Computed values

MgLa2CoC [P4/mmm], neutral Co vacancy, 30-atom cell, from the pure elements | r2SCAN | formation energy 3.0 eV
ZrSi2-type LuGe2 | G0W0@r2SCAN | lifetime of electrons at 2 eV by G0W0 13.9 fs | inelastic mean free path of electrons at 2 eV by G0W0 10.7 nm | inelastic mean free path of electrons at 5 eV by G0W0 1.6 nm | lifetime of holes at 2 eV by G0W0 5.3 fs | inelastic mean free path of holes at 2 eV by G0W0 3.3 nm
hexagonal Th3C2Br [P63/mmc] | r2SCAN | calculated band gap 0.0 eV
rhombohedral BeNiAl4O8 [R-3m] | r2SCAN+U | net magnetic moment 0.0 μB/atom
Fr2NaHoBr6 [Fm-3m] | r2SCAN+rVV10 | nearest neighbours (Ho–Br) 2.76 Å | nearest neighbours (Na–Br) 2.86 Å | nearest neighbours (Fr–Br) 3.97 Å
CrB-type TaB(010) on hexagonal Mo2GaC(10-10) | r2SCAN+rVV10 | work of separation 4.30 J/m² | shortest distance across 2.20 Å | contact potential 0.28 eV
hexagonal YNb3S6 [P63/mcm], (10-11) face, half a plane of Nb termination above S, S, Nb, S and Y | r2SCAN | surface energy 1.4 J/m2
triclinic C14H16N10O8S2 [P-1] | HSE06 | calculated band gap 3.1 eV
monoclinic MnPdO4 [C2/m], temp. 600 K | r2SCAN+U+rVV10 | median free path (heat carriers) 46 nm | median speed (heat carriers) 4.4 km/s | median lifetime (heat carriers) 9.1 ps
monoclinic calcium metaborate [Cc] | r2SCAN | nearest neighbours (B–O) 1.33 Å | nearest neighbours (Ca–O) 2.41 Å
triclinic C13H11FO4 [P-1] | r2SCAN+rVV10 | elastic constant (C11) 22.8 GPa | elastic constant (C12) 16.0 GPa | elastic constant (C13) 8.0 GPa | elastic constant (C22) 25.6 GPa | elastic constant (C23) 9.4 GPa | elastic constant (C33) 17.5 GPa
orthorhombic Mn3FeSi6 [Pcc2], j: 0.5, double counting: fixed, bands: pbesol, kelvin: 600 | PBEsol+DMFT at 600 K with J = 0.5 eV and a fixed double counting | magnetic ions' share of the states at the poorer edge of the gap by DMFT, taken as 0 if there is no gap or a wide band sets it 0.00 %
trigonal Rb3NaBe2F8 [P-3m1] | r2SCAN | energy above hull 0.0 meV/atom | cohesive energy 4.58 eV/atom | density 3.53 g/cm³
FePdBr6 [C2/m] | HSE06 | calculated least direct gap 1.12 eV
rhombohedral La9Al5S21 [R3] | r2SCAN | net magnetic moment 0.0 μB/atom
Cs2KMoF6 [Fm-3m] | PBEsol+SOC | net magnetic moment 0.3 μB/atom
monoclinic hafnium dioxide [P21/c], complex formed by O-site F and Hf-site Mg | PBE0 (remark: the host may rearrange around F_O–Mg_Hf(+1)) | binding energy (positive if they attract) (F_O(+1) + Mg_Hf(0) → F_O–Mg_Hf(+1)) 0.54 eV
tetragonal Mg4Au5Zn [P4/mmm] | r2SCAN | states at Fermi level with spin-orbit coupling 0.28 per eV per atom
trigonal CoNiCuSn2 [P3m1] | HSE06 | formation energy 0.0 eV/atom
MgZrInGa [Pmmm] | r2SCAN | quadrupole coupling size (Zr) 2.36 MHz | highest NQR line (Zr) 0.682 MHz | field gradient Vzz (In) 13.5 ×10²¹ V/m² | field gradient's asymmetry (In) 0.93 | quadrupole coupling size (In) 253 MHz | highest NQR line (In) 39.0 MHz
ZrTaC [P3m1] | r2SCAN | nearest neighbours (Ta–C) 2.19 Å | nearest neighbours (Zr–C) 2.30 Å
Ca2RhO4 [Cmmm] | HSE06 | calculated least direct gap 1.59 eV
trigonal InBiCl6 [P312] | SevenNet-0+D3(BJ) (machine-learned potential) | volume 29 Å³/atom
tetragonal Ti3Fe2Ni [P4/mmm] | r2SCAN | nearest neighbours (Ti–Fe) 2.54 Å | nearest neighbours (Ti–Ni) 2.61 Å
TaI2Cl2 [Immm], O on Cl's site | r2SCAN+rVV10 with HSE06 band edges | zero phonon line (hole capture at charge -1) 1.17 eV | relaxation energy (hole capture at charge -1) 0.39 eV | mean phonon energy (hole capture at charge -1) 23 meV | lower bound on the Huang Rhys factor (hole capture at charge -1) 16.9 | classical barrier to nonradiative capture (hole capture at charge -1) 0.40 eV | emission peak if radiative (hole capture at charge -1) 0.79 eV
hexagonal Mn3N [P6322], (20-21) face | r2SCAN | surface energy 1.6 J/m2
B2 caesium bromide | BLYP | bulk modulus 10 GPa; vs experiment: bulk modulus = 16 GPa (cubic, 293 K, polycrystalline average calculated from single-crystal elastic data)
cubic Al3BN4 [P-43m], at 3 GPa | r2SCAN | lowest optical phonon at the zone centre (negative if imaginary) 350.8 cm⁻¹ | mean electronic relative permittivity 4.471 | long-wavelength refractive index (mean over directions) 2.115 | birefringence (extraordinary less ordinary index) 0.000
Ta6Au7C4 [R-3m] | r2SCAN | density 16.49 g/cm³ | energy above competing phases 18 meV/atom | cohesive energy 6.41 eV/atom | states at Fermi level 0.45 per eV per atom
orthorhombic Ta2Sb2S7 [Imm2], temp. 600 K | r2SCAN+rVV10 | cubic forces at classical thermal displacements percent of harmonic 21 | four phonon percent of heat carrying phonons scattering 20 | tunnelling percent of conductivity 11
C15H11Br2N3Zn [C2/c] | r2SCAN+rVV10 | field gradient Vzz (Zn) 3.27 ×10²¹ V/m² | field gradient's asymmetry (Zn) 0.26 | quadrupole coupling size (Zn) 9.66 MHz | highest NQR line (Zn) 2.86 MHz | field gradient Vzz (Br) 21.6 ×10²¹ V/m² | field gradient's asymmetry (Br) 0.17
monoclinic C16H14MnN8 [P21/c] | r2SCAN+rVV10 | electrons per atom (filled shells, H 1s) 0.6 | band centre from the valence band top (filled shells, H 1s) -6.42 eV